compound  symmetry  method  volume of the conventional unit cell [Å³]  number of formula units Z
La3Cu2In3  P-62m  r2SCAN  209.8  1